Computed values

## TaVO5 (space group #10)
AM05 results
unit cell volume: 176.4 Å³
number of formula units Z: 2

## CdBeS2 (space group #122)
r2SCAN results
conventional cell volume (Z = 4): 304.6 Å³
volume per atom: 19.04 Å³